{"compound": "Ti2WB4", "space_group": "Imm2", "system": "(114) face", "method": "r²SCAN", "surface energy [J/m²]": 3.52}